Computed values

Calculations on TiSi3C4 (P3m1) with r2SCAN yield a unit cell volume of 88.01 Å³, a number of formula units Z of 1 and a volume per atom of 11.00 Å³. Calculations on hexagonal Pt₃B (P6₃/mcm) with r2SCAN yield a unit cell volume of 217.3 Å³, a number of formula units Z of 4 and a volume per atom of 13.58 Å³. With r2SCAN, we obtain for orthorhombic GaAl₃P₃As (Pmm2) a unit cell volume of 168.4 Å³ and a number of formula units Z of 1. Calculations on trigonal Ga₂AlSb₃ (P3m1) with r2SCAN yield a unit cell volume of 174.5 Å³, a number of formula units Z of 1 and a volume per atom of 29.09 Å³. Calculations on triclinic C₁₂H₉ClN₂O (P-1) with r2SCAN+rVV10 yield a unit cell volume (Z = 2) of 501.0 Å³ and a volume per atom of 10.02 Å³. With PBE, we obtain for rutile GeO₂ a unit cell volume of 58.45 Å³, a number of formula units Z of 2 and a volume per atom of 9.741 Å³. Calculations on tetragonal GaGe₂Sb (I-42d) with r2SCAN+rVV10 yield a unit cell volume of 411.0 Å³ and a number of formula units Z of 4. With mBEEF, we obtain for Pd3In (Pm-3m) a unit cell volume of 63.22 Å³ and a number of atoms in the cell of 4. With r2SCAN+rVV10, we obtain for monoclinic In₂Sn₂S₃ (C2/c) a unit cell volume of 698.9 Å³ and a number of atoms in the cell of 28. With PET-OMat-S (machine-learned potential), we obtain for rock-salt GaN (Fm-3m) a unit cell volume of 78.15 Å³ and a number of atoms in the cell of 8. Calculations on HfAl3Si (Pmma) with r2SCAN yield a unit cell volume (80 atoms) of 1300 Å³. With PBEsol, we obtain for orthorhombic WMo₃ (Immm) a unit cell volume of 123.5 Å³ and a number of formula units Z of 2. Calculations on hexagonal Co₃Ge (P6₃/mmc) with PET-OMat-S (machine-learned potential) yield a unit cell volume of 90.76 Å³ and a number of atoms in the cell of 8. With PBE, we obtain for hexagonal close-packed Zn a unit cell volume of 29.14 Å³, a number of atoms in the cell of 2 and a volume per atom of 14.57 Å³. With r2SCAN, we obtain for orthorhombic Y₃Pd₄Sn₄ (Immm) a unit cell volume of 480.3 Å³ and a number of atoms in the cell of 22. Calculations on trigonal Cd₃Se₂Te (P-3m1) with PET-OMat-S (machine-learned potential) yield a unit cell volume (Z = 1) of 152.3 Å³. Calculations on tetragonal MgGa₂Te₄ (I422) with BEEF-vdW yield a unit cell volume (14 atoms) of 436.7 Å³. With r2SCAN, we obtain for SrZn2Al2 (P4/mmm) a unit cell volume of 101.9 Å³, a number of formula units Z of 1 and a volume per atom of 20.38 Å³. Calculations on tetragonal Al₂SbP (P-4m2) with r2SCAN yield a unit cell volume of 98.44 Å³, a number of atoms in the cell of 4 and a volume per atom of 24.61 Å³. Calculations on orthorhombic La₂S₂Te (Immm) with PBEsol yield a unit cell volume (10 atoms) of 348.0 Å³ and a volume per atom of 34.80 Å³. Calculations on tetragonal Pb₂RuSnO₆ (P4/mmm) with MACE-MPA-0 (machine-learned potential) yield a unit cell volume of 134.5 Å³ and a number of formula units Z of 1. Calculations on BiInTe (Pnma) with r2SCAN+rVV10 yield a unit cell volume (Z = 4) of 414.6 Å³ and a volume per atom of 34.55 Å³. Calculations on hexagonal Fe₃GeTe₂ (P6₃/mmc) with r2SCAN+rVV10 yield a unit cell volume (12 atoms) of 233.8 Å³ and a volume per atom of 19.48 Å³. Calculations on tetragonal Sr₂SbCl (P4/mmm) with SevenNet-l3i5 (machine-learned potential) yield a unit cell volume (Z = 1) of 139.0 Å³ and a volume per atom of 34.74 Å³.